Simulation summary

triclinic CuWO4 in P-1, at 300 K by r2SCAN → frequency below which heat is carried (50%) 62 cm-1, frequency below which heat is carried (90%) 257 cm-1
Ga2GeTe in I-42d, (110) surface by the study of adsorption in HSE06+D4 (starting from r²SCAN+rVV10's structures) → adsorption energy of H by HSE06+D4 0.13 eV
YbCr4Al8 in I4/mmm by r2SCAN → states at the Fermi level 0.38 per eV per atom
Pt2Cu3 in R-3m by r2SCAN → magnetic moment 0.00 μB/atom
Hg0.629Zn0.371Te in #216, random-alloy phase by r²SCAN+rVV10 → mean nearest neighbour distances (Hg–Te) 2.82 Å, mean nearest neighbour distances (Zn–Te) 2.65 Å
Lu3GeS2 in C2/c by r2SCAN → density 8.714 g/cm³, mean distance to the nearest neighbour 2.749 Å, lattice constant a 6.762 Å, lattice constant b 11.69 Å, lattice constant c 6.767 Å, β of the conventional cell 109.5 °
zinc metasilicate ilmenite, germanium substitutional on silicon (GeSi), with 12.5% germanium by DSH → theoretical widest gap near the Fermi level 7.263 eV, theoretical gap between filled and empty levels 7.263 eV
LaPdGe2 in #71 by r2SCAN → electrons per atom (filled shells, La 5d) 2.2, band centre from the Fermi level (filled shells, La 5d) -2.68 eV, electrons per atom (filled shells, La 4f) 0.2, band centre from the Fermi level (filled shells, La 4f) -1.86 eV, electrons per atom (filled shells, Pd 4d) 9.2, band centre from the Fermi level (filled shells, Pd 4d) -3.72 eV